DFT results

Crystal, Symmetry, Functional, Result
intermetallic La2Rh4CuGa3, P-4m2, r2SCAN meta-GGA, 3d orbital population per Cu atom (occupied states) 9.7; occupied Cu 3d band centre relative to E_F -2.64 eV; 4s orbital population per Ga atom (occupied states) 1.2; occupied Ga 4s band centre relative to E_F -6.82 eV; 4p orbital population per Ga atom (occupied states) 2.0; occupied Ga 4p band centre relative to E_F -2.88 eV
ZrNbW, Imma, r2SCAN meta-GGA, 4d orbital population per Zr atom (occupied states) 2.9; occupied Zr 4d band centre relative to E_F -1.21 eV; 4d orbital population per Nb atom (occupied states) 4.3; occupied Nb 4d band centre relative to E_F -1.67 eV; 5d orbital population per W atom (occupied states) 5.0; occupied W 5d band centre relative to E_F -1.76 eV